Simulation summary

[r2SCAN] Nd3Mn4Sn4 (Immm): elastic stiffness constant C11 = 135 GPa, elastic stiffness constant C12 = 51.4 GPa, elastic stiffness constant C13 = 37.6 GPa, elastic stiffness constant C22 = 110 GPa, elastic stiffness constant C23 = 33.2 GPa, elastic stiffness constant C33 = 145 GPa
[r2SCAN] Rb2IrNb3O12 (R-3m): average partial charge on rubidium by Bader partitioning = 0.92 e, average partial charge on iridium by Bader partitioning = 2.51 e, average partial charge on niobium by Bader partitioning = 2.91 e, average partial charge on oxygen by Bader partitioning = -1.09 e
[r2SCAN+rVV10] C7H14Br2O3 (Pmn2_1, #31): principal EFG component Vzz at the Br site = 75.0 ×10²¹ V/m², electric field gradient asymmetry η at the bromine nucleus = 0.09, Br NQCC (absolute value) = 560 MHz, highest nuclear quadrupole resonance frequency of bromine = 280 MHz
[HSE06] In2CaO4 (Fd-3m, #227): average electron effective mass = 0.32 m₀
[r2SCAN] AuMg2Ge (Pmmn, #59): average Bader volume per Mg atom = 6.0 Å3, average Bader volume per Au atom = 31.8 Å3, average Bader volume per Ge atom = 28.2 Å3
[r2SCAN+U] V4BaO9 (P2/c, #13), T/K = 600: v_median of heat carriers along the axis of smallest κ = 1.7 km/s, median lifetime of phonons carrying heat along the worst-conducting direction = 7.2 ps
[r2SCAN] Rh2YbGdB2N2 (P4mm, #99): N-2p N(EF) per eV per N atom = 0.10
[r2SCAN] TaMgSrBaO6 (F-43m, #216): unscreened Drude plasma frequency ħω_p = 1.80 eV, first (lowest) plasmon energy = 1.25 eV, extent of the optically clear region above the plasmon energy = 3.99 eV, solar absorptance of an opaque sample = 81 %, visible light transmittance of a 10 nm film = 98 %, average interband contribution to Im(ε) in the 800–2500 nm range = 2.0
[r2SCAN+rVV10] KNa2AcI6 (R3): average partial charge on potassium by Bader partitioning = 0.84 e, average partial charge on sodium by Bader partitioning = 0.87 e, average partial charge on actinium by Bader partitioning = 2.07 e, average partial charge on iodine by Bader partitioning = -0.77 e
[r2SCAN] CdMgLi2As2 (P-4m2, #115): convex hull distance ΔE_hull = 2 meV per atom, cohesive energy = 2.69 eV/atom, D_calc = 4.15 g/cc
[r2SCAN] TiMnN2 (I4_1/amd, #141): free-carrier plasma frequency = 4.93 eV, square root of the mean-square Fermi velocity = 5.48 ×10⁵ m/s, bulk resistivity × electron mean free path = 11.7 ×10⁻¹⁶ Ω m², plasma frequency along the direction where it is lowest = 2.97 eV, ħω_p (max) = 5.67 eV, resistivity scaling figure of merit ρλ for the best axis = 9.02 ×10⁻¹⁶ Ω m²
[r2SCAN] boron silicon calcium oxide glass (Si/(B+Si+Ca) = 0.3, Ca/(B+Si+Ca) = 0.25) (remark: a learned potential made the glass): DC dielectric constant = 6.13